Calculations on Ga2AlIn2As5 (R3m) with PET-OMat-S (machine-learned potential) yield a cell volume V (hexagonal axes) of 781.4 Å³ and a number of atoms in the cell of 30.